DFT results

Experimentally, unstrained MnAl (τ, P4/mmm) has an ordered moment of 1.94 μB (for Mn). DFT (LDA) gives MnAl (P4/mmm) (-0.75% uniaxial strain along [001]) a density of electronic states g(E) within roughly 0.2 eV on either side of the Fermi level of 0.665 states/eV per atom, an average band velocity magnitude at EF of 4.121 10⁵ m/s, a spin polarisation of the electronic states near the Fermi level of -37.88 %, a largest on-site spin moment of 2.000 μ_B, a strain energy per atom of 0.145 meV atom⁻¹ and a uniaxial stress σ (positive in tension) of -0.431 GPa.